{"compound": "Zr2Ni2Pd2InAl", "space_group": "P-4m2", "method": "r2SCAN", "elastic tensor component C11 [GPa]": 222, "elastic tensor component C12 [GPa]": 114, "elastic tensor component C13 [GPa]": 137, "elastic tensor component C33 [GPa]": 194, "elastic tensor component C66 [GPa]": 31.5}